Ba₂OsH₆ [Fm3̄m] by the Bethe-Salpeter equation (on r2SCAN's bands) -> binding energy of the lowest singlet exciton by the Bethe-Salpeter equation 0.970 eV, height of the lowest singlet exciton above the lowest triplet 145.5 meV
K₂TiBr₆ [Fm3̄m], gap: G0W0 by the Bethe-Salpeter equation (on r2SCAN's bands) -> binding energy of the lowest singlet exciton by the Bethe-Salpeter equation 1.131 eV, separation of the first bright exciton from the lowest singlet 419 meV, total oscillator strength of the first bright exciton 1.25 per nm³, best-polarised oscillator strength of the first bright exciton 1.2 per nm³, height of the lowest singlet exciton above the lowest triplet 129.9 meV
Na2Ga2As2O7 [P-3], gap: G0W0 by the Bethe-Salpeter equation (on r2SCAN's bands) -> binding energy of the lowest singlet exciton by the Bethe-Salpeter equation 1.270 eV, height of the first bright exciton above the lowest singlet 0.000 meV, separation of the lowest singlet from the first that isn't dark 0.000 meV, total oscillator strength of the first bright exciton 4.96 per nm³, best-polarised oscillator strength of the first bright exciton 7.4 per nm³, height of the lowest singlet exciton above the lowest triplet 838.2 meV
K₂ZrGeSe₄ [I4̄2m] by the Bethe-Salpeter equation (on r2SCAN's bands) -> binding energy of the lowest singlet exciton by the Bethe-Salpeter equation 0.507 eV, height of the first bright exciton above the lowest singlet 93 meV, separation of the lowest singlet from the first that isn't dark 93 meV, height of the lowest singlet exciton above the lowest triplet 188.9 meV
S₃Br₂ [P2/c] by the Bethe-Salpeter equation (on r2SCAN's bands) -> binding energy of the lowest singlet exciton by the Bethe-Salpeter equation 0.276 eV
Cs₂PbSnF₆ [R3] by the Bethe-Salpeter equation (on r2SCAN's bands) -> binding energy of the lowest singlet exciton by the Bethe-Salpeter equation 0.858 eV, height of the first bright exciton above the lowest singlet 0.000 meV, total oscillator strength of the first bright exciton 4.94 per nm³, best-polarised oscillator strength of the first bright exciton 7.4 per nm³, height of the lowest singlet exciton above the lowest triplet 842.9 meV
cubic RbMgF₃ by the Bethe-Salpeter equation (on r2SCAN's bands) -> binding energy of the lowest singlet exciton by the Bethe-Salpeter equation 1.402 eV, height of the first bright exciton above the lowest singlet 0.000 meV, total oscillator strength of the first bright exciton 16.44 per nm³, best-polarised oscillator strength of the first bright exciton 16.4 per nm³, height of the lowest singlet exciton above the lowest triplet 268.9 meV
Li2GeSiO5 [Cm], gap: G0W0 by the Bethe-Salpeter equation (on r2SCAN's bands) -> binding energy of the lowest singlet exciton by the Bethe-Salpeter equation 1.298 eV, height of the first bright exciton above the lowest singlet 0.000 meV, separation of the lowest singlet from the first that isn't dark 0.000 meV, total oscillator strength of the first bright exciton 0.53 per nm³, best-polarised oscillator strength of the first bright exciton 1.6 per nm³, height of the lowest singlet exciton above the lowest triplet 510.1 meV
Si₂H₂BrCl [Pm] by the Bethe-Salpeter equation (on r2SCAN's bands) -> binding energy of the lowest singlet exciton by the Bethe-Salpeter equation 0.987 eV, height of the first bright exciton above the lowest singlet 0.000 meV, separation of the lowest singlet from the first that isn't dark 0.000 meV, total oscillator strength of the first bright exciton 2.93 per nm³, best-polarised oscillator strength of the first bright exciton 8.8 per nm³, height of the lowest singlet exciton above the lowest triplet 245.8 meV
In2Si2O7 [C2/m], gap: G0W0 by the Bethe-Salpeter equation (on r2SCAN's bands) -> binding energy of the lowest singlet exciton by the Bethe-Salpeter equation 0.487 eV, height of the first bright exciton above the lowest singlet 0.000 meV, separation of the lowest singlet from the first that isn't dark 0.000 meV, total oscillator strength of the first bright exciton 0.34 per nm³, best-polarised oscillator strength of the first bright exciton 1.0 per nm³
Li3VO4 [Pmn21], gap: G0W0 by the Bethe-Salpeter equation (on r2SCAN's bands) -> binding energy of the lowest singlet exciton by the Bethe-Salpeter equation 2.808 eV, height of the first bright exciton above the lowest singlet 328 meV, separation of the lowest singlet from the first that isn't dark 318 meV, total oscillator strength of the first bright exciton 0.23 per nm³, best-polarised oscillator strength of the first bright exciton 0.7 per nm³, height of the lowest singlet exciton above the lowest triplet 367.0 meV
RbBaOF [P4/mmm] by the Bethe-Salpeter equation (on r2SCAN's bands) -> binding energy of the lowest singlet exciton by the Bethe-Salpeter equation 0.727 eV, separation of the lowest singlet from the first that isn't dark 14 meV, height of the lowest singlet exciton above the lowest triplet 69.6 meV